DFT results

CuHg$_{2}$InSe$_{4}$ (Cm); GGA-PBEsol; atomic volume: 26.4 Å3/atom